| Compound | Space group | Method | Result |
|---|---|---|---|
| TiB | Cmcm | HSE06 | unit cell volume 83.51 Å³; number of formula units Z 4; volume per atom 10.44 Å³ |
| Li$_2$GaO$_2$F | P$\bar{3}$m1, trigonal | PBEsol | unit cell volume (6 atoms) 51.85 Å³; volume per atom 8.642 Å³ |
| tsumoite (BiTe) | - | r2SCAN+D4 | unit cell volume (Z = 6) 423.7 Å³; volume per atom 35.31 Å³ |
| Rh$_3$S$_8$ | R$\bar{3}$, rhombohedral | r2SCAN | unit cell volume (hexagonal axes) 551.4 Å³; number of formula units Z 3 |
| Rb3Au3I8 | C2/c | r2SCAN+rVV10 | unit cell volume 2176 Å³; number of atoms in the cell 56 |
| KPrS$_2$ | R$\bar{3}$m, rhombohedral | PBEsol | unit cell volume (hexagonal axes) 320.8 Å³; number of formula units Z 3 |
| Ta3Mo | P4/mmm | CHGNet 0.3.0 (machine-learned potential) | unit cell volume (4 atoms) 70.46 Å³ |
| Ta$_5$Mo$_2$B$_4$C$_4$ | Immm, orthorhombic | PBEsol | unit cell volume 311.4 Å³; number of formula units Z 2 |